Calculated properties

Calculations on Ni₃Cu (space group I4/mmm, No. 139) with r²SCAN yield an imaginary part of the interband dielectric function at 3 eV of 9.5 and an imaginary part of the interband dielectric function at 5 eV of 4.1. Calculations on Ni4Rh3Zn (space group I4/mmm) with r²SCAN + SOC yield an orbital moment per Ni atom (M ∥ c) of 0.059 μB and an orbital moment μL of Ni for spins parallel to the a axis of 0.049 μB. With rev-vdW-DF2, we obtain for Pt3S2Se4 (space group P-3m1) an incompressibility of 52 GPa. With r²SCAN, we obtain for La11Mn3C18 (space group R-3) an in-plane (ab) hole effective mass of 2.1 m₀ and a c-axis hole effective mass of 0.62 m₀. Calculations on Ag₄Al₃ (space group Immm, No. 71) ((001) plane strained biaxially by +1%) with GGA-PBEsol yield a minimum optical phonon frequency ω_min at the Γ point (imaginary modes negative) of 52.90 cm-1. Calculations on Ca₄MnFe₃O₁₀ (space group P2₁/c, No. 14) with r²SCAN+U and HSE06 yield a centre of the most intense infrared absorption band of 569 cm-1, an integrated intensity of the strongest infrared absorption band of 1959 km/mol, a total integrated IR intensity of 15663 km/mol and a highest LO frequency of the IR-active modes of 750 cm-1. With r²SCAN, we obtain for BaMgZn₂Ge₂ (space group P3̄m1, No. 164) a germanium 4p occupation number per atom of 4.2 and a band center ε_4p − EF of occupied Ge states of -2.66 eV. Calculations on C₄H₂N₅NaO (space group P2₁/c, No. 14) with HSE yield a calculated direct band gap of 5.13 eV and a calculated band gap with SOC of 5.05 eV.